Simulation summary

tetragonal Al₄Zn₃AgY₂ (P-4m2, no. 115)
functional: r2SCAN
interband ε_2 averaged over 800–2500 nm: 27

CrMnP (P-62m)
functional: r2SCAN
interband ε_2 averaged over 800–2500 nm: 27

SrCu5As2 (Immm)
functional: r2SCAN
interband ε_2 averaged over 800–2500 nm: 19

monoclinic Ca₅Ge₄ (C2/m, no. 12)
functional: r2SCAN
interband ε_2 averaged over 800–2500 nm: 8.3

hexagonal Pt₂SrBa (P-6m2, no. 187)
functional: r2SCAN
interband ε_2 averaged over 800–2500 nm: 20

beta-DyAl3 (R-3m)
functional: r2SCAN
interband ε_2 averaged over 800–2500 nm: 41

orthorhombic Al₄CuSc (Cmcm, no. 63)
functional: r2SCAN
interband ε_2 averaged over 800–2500 nm: 49

Nb2Si (I4/mcm)
functional: r2SCAN
interband ε_2 averaged over 800–2500 nm: 38